Simulation summary

Calculations on Cr3(PO4)2 (chromium(II) orthophosphate) (P21/c, no. 14) with r2SCAN+U yield an E_hull of 41 meV/atom and a crystal density of 3.75 g/cm^3. Calculations on cubic gallium(III) antimonide with DFT-LDA yield a mean atomic volume of 27.7 Å³/atom. With HSE, we obtain for TlAgCdTe3 (Cm, no. 8) (temperature: 300) a largest eigenvalue of the κl tensor at 300 K (HSE06 + BTE) of 2.24 W/m·K, a directionally averaged lattice thermal conductivity κL of the isotopically pure crystal at 300 K from the HSE06 phonon BTE of 2.07 W/m·K, a four-phonon scattering rate normalized to the total rate for heat-carrying phonons at 300 K (BTE at the HSE06 level) of 27.0 %, a Λ50 at 300 K (phonon BTE, HSE06) of 96.6 nm, a BTE-calculated a-axis lattice thermal conductivity κL at T = 300 K at the HSE06 level of 2.01 W/m·K and a κL along b at 300 K (BTE, HSE06) of 2.24 W/m·K. Calculations on a film of Mo(110) on ZrSiO4(100) with r2SCAN+rVV10 (remark: this method failed a lab check: a work of adhesion's change between two substrates) yield a work of interfacial separation per unit area of 1.28 J/m², a min(W_sep, 2γ_metal) of 1.28 J/m² and a θc of 128 deg. With r²SCAN, we obtain for Pt5Sb2 (C2/c, no. 15) a plasma frequency of 3.21 eV, a r.m.s. Fermi speed of 4.01 ×10⁵ m/s, a resistivity–mean free path product (ρλ) of 21.0 ×10⁻¹⁶ Ω m², a ħω_p,min of 2.82 eV, a plasma frequency along the direction where it is highest of 3.53 eV and a ρ × λ (best axis) of 17.7 ×10⁻¹⁶ Ω m². With vdW-DF3-opt2, we obtain for hexagonal InGaO3 a formation energy per atom of -1.87 eV/atom. Calculations on Sc2Ni3Al (P63/mmc) with r²SCAN yield a density of states at the Fermi level of 0.65 per eV per atom. Calculations on BaMn3(BO3)4 (R32, no. 155) with r2SCAN+U yield a calculated band gap of the insulating spin channel of 3.88 eV. With HSE, we obtain for the (11-20) surface plane of MgCd4S2Te3 (R3m, no. 160) (6.6 Å thick film) a surface electron affinity of 3.57 eV. With r²SCAN, we obtain for Cr6GaAs (R-3, no. 148) an elastic constant C15 of -3.8 GPa. With HSE, we obtain for Ta2AlC MAX phase (P63/mmc, no. 194) (-2% (11-20) biaxial strain) a DOS within ~0.2 eV of EF of 0.263 states/eV per atom, a strain energy Es of 14.55 meV/atom and a direction-averaged in-plane stress σip (positive for tension) of -8.184 GPa. Calculations on Mn3Ge (Fm-3m, no. 225) with HSE yield a lowest zone-center optical phonon frequency (negative if imaginary) of 139.8 1/cm.